Calculated properties

## La5Cu2Al (I4/mcm)
r²SCAN results
5d orbital population per La atom (occupied states): 2.3
band center ε_5d − EF of occupied La states: -1.36 eV
4f orbital population per La atom (occupied states): 0.1
band center ε_4f − EF of occupied La states: -1.04 eV
3d orbital population per Cu atom (occupied states): 9.7
band center ε_3d − EF of occupied Cu states: -3.18 eV

## RbNpSe2 (R-3m)
r2SCAN+rVV10 results
4p orbital population per Rb atom (occupied states): 6.0
barycentre of the filled part of the Rb 4p band referenced to the valence band edge Ev: -11.85 eV
6d orbital population per Np atom (occupied states): 1.9
5f orbital population per Np atom (occupied states): 4.2
barycentre of the filled part of the Np 5f band referenced to the valence band edge Ev: -0.74 eV
4p orbital population per Se atom (occupied states): 4.8

## CrMnFeAl (R3m)
r²SCAN results
3p orbital population per Al atom (occupied states): 2.7
band center ε_3p − EF of occupied Al states: -3.52 eV

## Na2CeSn3Se6 (C2/m)
r2SCAN+rVV10 results
5d orbital population per Ce atom (occupied states): 2.1
4f orbital population per Ce atom (occupied states): 1.1
barycentre of the filled part of the Ce 4f band referenced to the valence band edge Ev: -0.97 eV
5s orbital population per Sn atom (occupied states): 1.9
barycentre of the filled part of the Sn 5s band referenced to the valence band edge Ev: -5.55 eV
5p orbital population per Sn atom (occupied states): 1.7

## La2Mg3In4 (Cmce)
r²SCAN results
5d orbital population per La atom (occupied states): 2.3
band center ε_5d − EF of occupied La states: -1.52 eV
4f orbital population per La atom (occupied states): 0.1
band center ε_4f − EF of occupied La states: -1.09 eV
5s orbital population per In atom (occupied states): 1.3
band center ε_5s − EF of occupied In states: -5.41 eV

## SrMgF4 (strontium magnesium fluoride) (P21)
r²SCAN results
2p orbital population per F atom (occupied states): 5.8
barycentre of the filled part of the F 2p band referenced to the valence band edge Ev: -1.30 eV

## C17H19ClN2S (Pc)
r2SCAN+rVV10 results
3p orbital population per S atom (occupied states): 3.9
barycentre of the filled part of the S 3p band referenced to the valence band edge Ev: -2.60 eV
3p orbital population per Cl atom (occupied states): 5.7
barycentre of the filled part of the Cl 3p band referenced to the valence band edge Ev: -0.67 eV

## Y2NiGa7 (P4mm)
r²SCAN results
4d orbital population per Y atom (occupied states): 2.1
band center ε_4d − EF of occupied Y states: -2.75 eV
3d orbital population per Ni atom (occupied states): 8.9
band center ε_3d − EF of occupied Ni states: -2.23 eV
4s orbital population per Ga atom (occupied states): 1.0
band center ε_4s − EF of occupied Ga states: -7.05 eV

## La2CoPN (P21/m)
r²SCAN results
5d orbital population per La atom (occupied states): 1.9
band center ε_5d − EF of occupied La states: -2.57 eV
4f orbital population per La atom (occupied states): 0.2
band center ε_4f − EF of occupied La states: -2.04 eV
3d orbital population per Co atom (occupied states): 7.8
band center ε_3d − EF of occupied Co states: -1.97 eV

## Y8Ge3PSe3 (R-3m)
r2SCAN+rVV10 results
3p orbital population per P atom (occupied states): 4.0
band center ε_3p − EF of occupied P states: -3.04 eV
4p orbital population per Se atom (occupied states): 4.6
band center ε_4p − EF of occupied Se states: -4.46 eV

## Sr4SbAsI2 (P2/m)
r2SCAN+rVV10 results
5s orbital population per Sb atom (occupied states): 1.7
barycentre of the filled part of the Sb 5s band referenced to the valence band edge Ev: -7.71 eV
5p orbital population per Sb atom (occupied states): 5.0
barycentre of the filled part of the Sb 5p band referenced to the valence band edge Ev: -0.74 eV
4s orbital population per As atom (occupied states): 1.8
barycentre of the filled part of the As 4s band referenced to the valence band edge Ev: -9.01 eV

## Hg2Zn2OF6 (Fd-3m)
r²SCAN results
2p orbital population per F atom (occupied states): 5.8
barycentre of the filled part of the F 2p band referenced to the valence band edge Ev: -3.11 eV